Simulation summary

With SCAN, we obtain for rhodium silver germanide (Rh2AgGe) [P4/mmm] (P4/mmm ordering, 67% unlike pairs) (remark: doubtful: it includes the strain energy of another functional's geometry) an energy relative to the Fm-3m order of 78.49 meV/atom.